First-principles data

We ran r2SCAN on Y2Zr3Ni2 (C2/m) and found that its convex hull distance ΔE_hull is 63 meV per atom, its cohesion energy is 5.14 eV per atom, its DOS(E_F) is 1.09 per eV per atom, its γ_band is 17.92 mJ/(mol K²) and its theoretical density is 6.19 g/cm3. We ran r2SCAN on GdAgTl (P-6m2) and found that its convex hull distance ΔE_hull is 0.0 meV per atom, its cohesion energy is 3.34 eV per atom, its DOS(E_F) is 0.54 per eV per atom, its γ_band is 3.84 mJ/(mol K²), its theoretical density is 10.76 g/cm3 and its formation enthalpy with spin-orbit coupling is -0.384 eV per atom. When La2IrTe (R-3m) is calculated with r2SCAN+rVV10, the convex hull distance ΔE_hull is 21 meV per atom, the cohesion energy is 5.93 eV per atom, the DOS(E_F) is 0.62 per eV per atom, the γ_band is 5.84 mJ/(mol K²), the theoretical density is 8.30 g/cm3 and the formation enthalpy with spin-orbit coupling is -1.258 eV per atom. When Y3MgIn (Cmcm) is calculated with r2SCAN, the convex hull distance ΔE_hull is 10 meV per atom, the cohesion energy is 3.63 eV per atom, the DOS(E_F) is 0.60 per eV per atom, the γ_band is 7.05 mJ/(mol K²) and the theoretical density is 4.77 g/cm3. We ran r2SCAN on Y2Ir4ZnSi3 (P-4m2) and found that its convex hull distance ΔE_hull is 13 meV per atom, its cohesion energy is 6.26 eV per atom, its DOS(E_F) is 0.65 per eV per atom, its γ_band is 15.3 mJ/(mol K²), its theoretical density is 10.87 g/cm3 and its formation enthalpy with spin-orbit coupling is -1.021 eV per atom. We ran r2SCAN+rVV10 on In2SnBi2 (C2/m) and found that its convex hull distance ΔE_hull is 124 meV per atom, its cohesion energy is 2.68 eV per atom, its DOS(E_F) is 0.42 per eV per atom, its γ_band is 4.95 mJ/(mol K²), its theoretical density is 8.74 g/cm3 and its formation enthalpy with spin-orbit coupling is 0.096 eV per atom. When CrFeIr6 (P-6m2) is calculated with r2SCAN, the convex hull distance ΔE_hull is 43 meV per atom, the cohesion energy is 6.50 eV per atom, the DOS(E_F) is 0.81 per eV per atom, the γ_band is 15.28 mJ/(mol K²), the theoretical density is 19.08 g/cm3 and the formation enthalpy with spin-orbit coupling is -0.141 eV per atom. When MnRuIr6 (P-6m2) is calculated with r2SCAN, the convex hull distance ΔE_hull is 19 meV per atom, the cohesion energy is 6.66 eV per atom, the DOS(E_F) is 0.84 per eV per atom, the γ_band is 15.76 mJ/(mol K²), the theoretical density is 19.41 g/cm3 and the formation enthalpy with spin-orbit coupling is -0.131 eV per atom. When Ag8SeS2 (C2/m) is calculated with r2SCAN, the convex hull distance ΔE_hull is 85 meV per atom, the cohesion energy is 2.87 eV per atom, the DOS(E_F) is 0.14 per eV per atom, the γ_band is 3.7 mJ/(mol K²) and the theoretical density is 7.69 g/cm3. We ran r2SCAN on KZnBe2F8 (R-3) and found that its convex hull distance ΔE_hull is 62 meV per atom, its cohesion energy is 4.30 eV per atom, its DOS(E_F) is 0.38 per eV per atom, its γ_band is 10.6 mJ/(mol K²) and its theoretical density is 3.17 g/cm3. When 1T-chromium disulfide (CrS2) is calculated with r2SCAN+rVV10, the convex hull distance ΔE_hull is 120 meV per atom, the cohesion energy is 4.06 eV per atom, the DOS(E_F) is 0.52 per eV per atom, the γ_band is 3.69 mJ/(mol K²) and the theoretical density is 3.73 g/cm3. When Ca2Zn3Ge (Fmmm) is calculated with r2SCAN, the convex hull distance ΔE_hull is 32 meV per atom, the cohesion energy is 2.52 eV per atom, the DOS(E_F) is 0.44 per eV per atom, the γ_band is 6.18 mJ/(mol K²) and the theoretical density is 4.61 g/cm3.